First-principles data

compound	symmetry	method	remark	net moment [μB/formula unit]
LiFe(SO4)F (lithium iron fluorosulphate)	P1, no. 1	r²SCAN+U	the magnetic order is undecided	1.00
rynersonite (calcium metatantalate)	-	r2SCAN meta-GGA	-	0.00
AlMn5W2B2	P4/mbm, no. 127	r2SCAN meta-GGA	-	7.23
MoVNbLiB6	Pnma, no. 62	r2SCAN meta-GGA	-	0.00
CuO (copper(II) oxide)	I4/m, no. 87	r2SCAN meta-GGA	-	0.00
LaBeN2	C2/m	r2SCAN meta-GGA	-	0.00
SiOSe3	P31	r²SCAN+rVV10	-	0.00
Pd4RuCo3Si4	I-42m, no. 121	r2SCAN meta-GGA	another spin order may be lower	3.66